Calculated properties

Formula; Space group; Theory; Remark; Result
TiMnCrO6; P312; DFT-PBEsol; not the ground state; "cell volume V 85.13 Å³; number of formula units Z 1"
trigonal InPd₂Au; #156; PET-OMat-S (machine-learned potential); -; "cell volume V 71.37 Å³; number of atoms in the cell 4"
cubic Fe; #225; DFT-PBE; doubtful; cell volume V (4 atoms) 41.28 Å³
tetragonal Al₈Ru; #139; DFT-r2SCAN; -; cell volume V (Z = 2) 273.8 Å³
orthorhombic TiHfO₄; #47; DFT-r2SCAN; -; cell volume V (12 atoms) 137.7 Å³
IrBiSb; P21/c; r2SCAN+rVV10; -; "cell volume V (12 atoms) 281.3 Å³; volume per atom 23.44 Å³"
monoclinic Sn₃Si₄Ge; #8; PET-MAD-S 1.6 (machine-learned potential); -; "cell volume V 411.4 Å³; number of formula units Z 2"
orthorhombic In₂O₃; #36; DFT-r2SCAN; -; cell volume V (Z = 4) 387.1 Å³